{"formula": "RhCaAs2", "sg": "Cmcm", "xc": "r²SCAN", "unit-cell volume (Z = 4) [Å³]": 320.3}
{"formula": "SrMg2SnSi", "sg": "I4mm", "xc": "HSE", "unit-cell volume [Å³]": 252.9, "number of atoms in the cell": 10}
{"formula": "AlCuZr4", "sg": "P4/mmm", "xc": "r²SCAN", "unit-cell volume [Å³]": 120.1, "number of formula units Z": 1, "volume per atom [Å³]": 20.02}
{"formula": "CuPd6Zr", "sg": "P4/mmm", "xc": "r²SCAN", "unit-cell volume (Z = 1) [Å³]": 121.1}
{"formula": "V2W3C2N3", "sg": "Pm", "xc": "DFT-LDA", "unit-cell volume (Z = 1) [Å³]": 93.46}
{"formula": "CdAg2SiTe4", "sg": "I-42m", "xc": "MACE-MPA-0 (machine-learned potential)", "unit-cell volume [Å³]": 522.8, "number of formula units Z": 2, "volume per atom [Å³]": 32.67}
{"formula": "C54 TiSi2", "sg": "Fddd", "xc": "PET-OMat-S (machine-learned potential)", "unit-cell volume (Z = 8) [Å³]": 339.3}
{"formula": "NiPtGeSi", "sg": "P2_1/m", "xc": "GGA-PBEsol", "unit-cell volume [Å³]": 112.5, "number of formula units Z": 2}
{"formula": "AuAg5CuPd", "sg": "Fmm2", "xc": "EAM (force field)", "unit-cell volume (Z = 4) [Å³]": 513.6}
{"formula": "pyrochlore Tl2Ge2O7", "xc": "r2SCAN+rVV10", "unit-cell volume [Å³]": 967.1, "number of atoms in the cell": 88}
{"formula": "Pt3Zn5Sn2", "sg": "P63mc", "xc": "r²SCAN", "unit-cell volume [Å³]": 343.4, "number of atoms in the cell": 20, "volume per atom [Å³]": 17.17}
{"formula": "MgSr2O2Cl2", "sg": "I4/mmm", "xc": "r²SCAN", "unit-cell volume [Å³]": 251.9, "number of formula units Z": 2}